Computed values

compound; space group; theory; result
tetragonal LaPd₆Bi; P4/mmm, No. 123; OFR2; "cell volume 139.9 Å³; number of formula units Z 1"
orthorhombic TaTi₄Nb₄; Fmm2, No. 42; r²SCAN+D3(BJ); "cell volume 619.7 Å³; number of atoms in the cell 36"
cubic Mn₂GeO₄; Fd-3m, No. 227; r²SCAN+U; "cell volume 626.6 Å³; number of formula units Z 8"
scheelite-type LaAsO₄; -; hybrid DFT (HSE06); "cell volume (Z = 4) 319.0 Å³; volume per atom 13.29 Å³"